First-principles data

In₂AgAsS₂ (#119)
functional: r2SCAN+rVV10
conventional cell volume (12 atoms): 306.2 Å³